monoclinic Fe8Ga2Si(20-1) slab in #12 | r2SCAN | surface energy 1.87 J/m2
rhombohedral Al4O8Ti(10-14) slab in #166 | r2SCAN (remark: perhaps lowered by a distortion) | surface energy 0.85 J/m2
cubic CdGeLi2(331) slab in #225 | r2SCAN+D4 | surface energy 0.76 J/m2
Ge3SiO8 in P32, (02-21) surface | r2SCAN | surface energy 1.28 J/m2
FeAs3 in Im-3, (100) surface | r2SCAN | surface energy 0.87 J/m2
MnNiSn in F-43m, (110) surface, 8.2 Å film | LDA (remark: doubtful: it includes the strain energy of another functional's geometry) | surface energy 1.56 J/m2
Pt2PdGe4 in R-3m, (11-20) surface, 9.9 Å film | PET-MAD-S 1.6 (machine-learned potential) | surface energy 1.02 J/m2
rhombohedral Cu2MnN2(10-14) slab in #166 | r2SCAN | surface energy 0.85 J/m2
monoclinic FeNi6Pt2(001) slab in #12, 14.4 Å slab | HSE06 (remark: doubtful: it includes the strain energy of another functional's geometry) | surface energy 1.73 J/m2
orthorhombic Ni6Y3Zn5(123) slab in #71, non-spin-polarized | r2SCAN | surface energy 1.47 J/m2
tetragonal Cd2Hg2Se5Zn(001) slab in #119 | r2SCAN+rVV10 (remark: may be polar) | surface energy 1.33 J/m2
orthorhombic Bi3Cl2NaO4(104) slab in #38 | r2SCAN+rVV10 | surface energy 0.69 J/m2
MnIn2O4 in Fd-3m, (310) surface | r2SCAN+U (remark: may be polar) | surface energy 1.38 J/m2
half-Heusler CoSnTa(210) slab, non-spin-polarized | r2SCAN | surface energy 2.61 J/m2
orthorhombic AlCu17P9(010) slab in #25 | r2SCAN | surface energy 0.95 J/m2
monoclinic Li4Mn5Ni3O16(101) slab in #10 | r2SCAN | surface energy 1.26 J/m2